r2SCAN run on Nb3Fe8Ga in #156 finished: elastic constant (C11) = 282 GPa, elastic constant (C12) = 104 GPa, elastic constant (C13) = 93.1 GPa, elastic constant (C33) = 297 GPa, elastic constant (C44) = 66.7 GPa, elastic constant (C14) = 0.8 GPa
r2SCAN run on Sc4AuAlC2 in #187 finished: elastic constant (C11) = 181 GPa, elastic constant (C12) = 63.9 GPa, elastic constant (C13) = 64.4 GPa, elastic constant (C33) = 154 GPa, elastic constant (C44) = 45.1 GPa
r2SCAN+rVV10 run on CsAgBr2 in Cmcm finished: elastic constant (C11) = 27.4 GPa, elastic constant (C12) = 19.9 GPa, elastic constant (C13) = 16.2 GPa, elastic constant (C22) = 38.2 GPa, elastic constant (C23) = 14.8 GPa, elastic constant (C33) = 35.7 GPa
r2SCAN+rVV10 run on C21H19P in #1 finished: elastic constant (C45) = -0.7 GPa, elastic constant (C46) = 1.0 GPa, elastic constant (C56) = 0.0 GPa
r2SCAN run on MnAg2Au8 in #12 finished: elastic constant (C46) = 1.4 GPa
r2SCAN run on Sr2AgZn3 in #8 finished: elastic constant (C44) = 15.0 GPa, elastic constant (C55) = 17.1 GPa, elastic constant (C66) = 15.1 GPa, elastic constant (C15) = -1.5 GPa, elastic constant (C25) = 6.3 GPa, elastic constant (C35) = -1.5 GPa
r2SCAN run on Mg4Pd5Sb4 in R3m finished: elastic constant (C11) = 148 GPa, elastic constant (C12) = 77.2 GPa, elastic constant (C13) = 64.2 GPa, elastic constant (C33) = 156 GPa, elastic constant (C44) = 31.5 GPa, elastic constant (C14) = 10.9 GPa
r2SCAN run on LaAg2O4 in #15 finished: elastic constant (C11) = 174 GPa, elastic constant (C12) = 105 GPa, elastic constant (C13) = 97.9 GPa, elastic constant (C22) = 276 GPa, elastic constant (C23) = 113 GPa, elastic constant (C33) = 165 GPa
r2SCAN run on ScZr2Pd2 in P4/mbm finished: elastic constant (C11) = 157 GPa, elastic constant (C12) = 121 GPa, elastic constant (C13) = 103 GPa, elastic constant (C33) = 172 GPa, elastic constant (C44) = 42.5 GPa, elastic constant (C66) = 47.0 GPa
r2SCAN run on BaLaBiO4 in #74 finished: elastic constant (C11) = 126 GPa, elastic constant (C12) = 65.9 GPa, elastic constant (C13) = 82.3 GPa, elastic constant (C22) = 145 GPa, elastic constant (C23) = 88.4 GPa, elastic constant (C33) = 111 GPa
r2SCAN+rVV10 run on In3Te2Se2 in #12 finished: elastic constant (C46) = 5.1 GPa
r2SCAN+rVV10 run on Sn4Sb3Te in #65 finished: elastic constant (C44) = 16.0 GPa, elastic constant (C55) = 52.8 GPa, elastic constant (C66) = 17.3 GPa
r2SCAN run on Sr8In2P in #12 finished: elastic constant (C46) = 0.4 GPa
r2SCAN run on Sr2BN2Cl in #62 finished: elastic constant (C44) = 24.0 GPa, elastic constant (C55) = 14.3 GPa, elastic constant (C66) = 23.9 GPa
r2SCAN run on MgRuCuSn in #216 finished: elastic constant (C11) = 146 GPa, elastic constant (C12) = 128 GPa, elastic constant (C44) = 82.4 GPa
r2SCAN run on Sc4GePTe2 in #10 finished: elastic constant (C11) = 146 GPa, elastic constant (C12) = 40.1 GPa, elastic constant (C13) = 49.3 GPa, elastic constant (C22) = 146 GPa, elastic constant (C23) = 50.0 GPa, elastic constant (C33) = 133 GPa
r2SCAN run on InO(OH) in #31 finished: elastic constant (C11) = 255 GPa, elastic constant (C12) = 80.7 GPa, elastic constant (C13) = 89.7 GPa, elastic constant (C22) = 192 GPa, elastic constant (C23) = 94.4 GPa, elastic constant (C33) = 224 GPa
r2SCAN run on Ba3Ge6O12N2 in #147 finished: elastic constant (C15) = -13.6 GPa
r2SCAN run on MgV4Rh5 in #123 finished: elastic constant (C11) = 385 GPa, elastic constant (C12) = 63.8 GPa, elastic constant (C13) = 150 GPa, elastic constant (C33) = 274 GPa, elastic constant (C44) = 100 GPa, elastic constant (C66) = 54.4 GPa
r2SCAN+rVV10 run on BaSrGa in #107 finished: elastic constant (C11) = 39.4 GPa, elastic constant (C12) = 13.0 GPa, elastic constant (C13) = 10.8 GPa, elastic constant (C33) = 23.9 GPa, elastic constant (C44) = 10.2 GPa, elastic constant (C66) = 19.7 GPa
r2SCAN run on MgCoGa in #74 finished: elastic constant (C11) = 239 GPa, elastic constant (C12) = 31.6 GPa, elastic constant (C13) = 58.1 GPa, elastic constant (C22) = 193 GPa, elastic constant (C23) = 67.1 GPa, elastic constant (C33) = 193 GPa
r2SCAN run on Mg2ZrIn in #123 finished: elastic constant (C11) = 116 GPa, elastic constant (C12) = 66.6 GPa, elastic constant (C13) = 39.7 GPa, elastic constant (C33) = 115 GPa, elastic constant (C44) = 59.3 GPa, elastic constant (C66) = 68.6 GPa
r2SCAN+rVV10 run on K2MnTe2 in #72 finished: elastic constant (C44) = 4.8 GPa, elastic constant (C55) = 10.7 GPa, elastic constant (C66) = 5.9 GPa
r2SCAN run on Ag8Au2Sn in #12 finished: elastic constant (C11) = 146 GPa, elastic constant (C12) = 95.7 GPa, elastic constant (C13) = 72.1 GPa, elastic constant (C22) = 123 GPa, elastic constant (C23) = 95.2 GPa, elastic constant (C33) = 146 GPa
r2SCAN run on Ti6Pt5Ga in #12 finished: elastic constant (C44) = 85.6 GPa, elastic constant (C55) = 74.4 GPa, elastic constant (C66) = 65.2 GPa, elastic constant (C15) = 8.9 GPa, elastic constant (C25) = 32.0 GPa, elastic constant (C35) = -15.0 GPa
r2SCAN run on CdZnSi2P4 in #82 finished: elastic constant (C16) = 0.1 GPa
r2SCAN+rVV10 run on C15H13N3 in #2 finished: elastic constant (C44) = 8.2 GPa, elastic constant (C55) = 3.5 GPa, elastic constant (C66) = 1.9 GPa, elastic constant (C14) = -0.9 GPa, elastic constant (C15) = -1.7 GPa, elastic constant (C16) = 1.0 GPa
r2SCAN+rVV10 run on C9H10N4S2 in #2 finished: elastic constant (C24) = 0.6 GPa, elastic constant (C25) = -1.9 GPa, elastic constant (C26) = 1.1 GPa, elastic constant (C34) = 1.5 GPa, elastic constant (C35) = -2.7 GPa, elastic constant (C36) = 2.2 GPa
r2SCAN run on Sc4AsTeSe2 in #10 finished: elastic constant (C11) = 141 GPa, elastic constant (C12) = 45.8 GPa, elastic constant (C13) = 54.5 GPa, elastic constant (C22) = 143 GPa, elastic constant (C23) = 56.0 GPa, elastic constant (C33) = 131 GPa
r2SCAN run on Hf2Co2Zn in Immm finished: elastic constant (C44) = 38.2 GPa, elastic constant (C55) = 64.8 GPa, elastic constant (C66) = 66.8 GPa
r2SCAN run on TiPdAu6 in #12 finished: elastic constant (C11) = 212 GPa, elastic constant (C12) = 151 GPa, elastic constant (C13) = 123 GPa, elastic constant (C22) = 190 GPa, elastic constant (C23) = 136 GPa, elastic constant (C33) = 217 GPa
r2SCAN run on SrAg2SiSe2S2 in #5 finished: elastic constant (C46) = 0.5 GPa